DFT results

orthorhombic Ti$_{3}$Ru (space group Immm); r²SCAN; energy above the convex hull 3 meV per atom; atomisation energy per atom 5.52 eV atom⁻¹; electronic DOS g(E$_{F}$) 1.02 per eV per atom; band value of the electronic specific heat coefficient 9.60 mJ/(mol K²); D$_{calc}$ 6.48 g/cm³
tetragonal YCu$_{2}$AlGe (space group I4mm); r²SCAN; energy above the convex hull 74 meV per atom; atomisation energy per atom 4.38 eV atom⁻¹; electronic DOS g(E$_{F}$) 0.30 per eV per atom; band value of the electronic specific heat coefficient 3.60 mJ/(mol K²); D$_{calc}$ 6.21 g/cm³
hexagonal Zr$_{5}$AgSb$_{3}$ (space group P6$_{3}$/mcm); r²SCAN; S$_{vib}$(50 K) 32.4 J/(mol K); S$_{vib}$(100 K) 113.4 J/(mol K); S$_{vib}$(200 K) 241.2 J/(mol K); S$_{vib}$(298 K) 325.8 J/(mol K); S$_{vib}$(600 K) 478.8 J/(mol K); S$_{vib}$(1000 K) 593.1 J/(mol K)
orthorhombic TaPt$_{2}$Ni (space group Pmmn); PBEsol+DMFT; γ$_{el}$ 5.512 mJ/(mol K²)
YCuGe2 (space group P21/m); r²SCAN; energy above the convex hull 64 meV per atom; atomisation energy per atom 4.49 eV atom⁻¹; electronic DOS g(E$_{F}$) 0.13 per eV per atom; band value of the electronic specific heat coefficient 1.24 mJ/(mol K²); D$_{calc}$ 6.68 g/cm³
Sc4MgRu (space group P4/mmm); r²SCAN; energy above the convex hull 47 meV per atom; atomisation energy per atom 4.26 eV atom⁻¹; electronic DOS g(E$_{F}$) 0.64 per eV per atom; band value of the electronic specific heat coefficient 9.00 mJ/(mol K²); D$_{calc}$ 3.89 g/cm³
tetragonal VW$_{7}$ (space group P4/mmm); r²SCAN; energy above the convex hull 0.0 meV per atom; atomisation energy per atom 7.61 eV atom⁻¹; electronic DOS g(E$_{F}$) 0.36 per eV per atom; band value of the electronic specific heat coefficient 6.72 mJ/(mol K²); D$_{calc}$ 17.82 g/cm³; formation energy per atom including spin-orbit coupling -0.050 eV atom⁻¹
tetragonal SrThP$_{2}$S$_{8}$ (space group P4$_{2}$/mbc); r2SCAN+rVV10; constant-volume heat capacity at 50 K 73 J/(mol K); constant-volume heat capacity at 100 K 149 J/(mol K); constant-volume heat capacity at 200 K 226 J/(mol K); constant-volume heat capacity at 298 K 258 J/(mol K); constant-volume heat capacity at 600 K 287 J/(mol K); constant-volume heat capacity at 1000 K 295 J/(mol K)
orthorhombic K$_{2}$Hf$_{2}$O$_{5}$ (space group Pnna); r²SCAN; S$_{vib}$(50 K) 21.6 J/(mol K); S$_{vib}$(100 K) 67.5 J/(mol K); S$_{vib}$(200 K) 153.9 J/(mol K); S$_{vib}$(298 K) 221.4 J/(mol K); S$_{vib}$(600 K) 361.8 J/(mol K); S$_{vib}$(1000 K) 472.5 J/(mol K)
orthorhombic CaZn$_{5}$Ga$_{2}$ (space group Immm); r²SCAN; energy above the convex hull 57 meV per atom; atomisation energy per atom 2.13 eV atom⁻¹; electronic DOS g(E$_{F}$) 0.22 per eV per atom; band value of the electronic specific heat coefficient 4.08 mJ/(mol K²); D$_{calc}$ 6.05 g/cm³
compound Au$_{2}$Pb; r²SCAN; volume change on formation from the elements -2.11 %; formation enthalpy -17.88 kJ/mol; energy above the convex hull of competing phases -6.0 kJ/mol
B1-molybdenum mononitride (MoN) (space group Fm-3m); PBEsol+DMFT; γ$_{el}$ 4.920 mJ/(mol K²)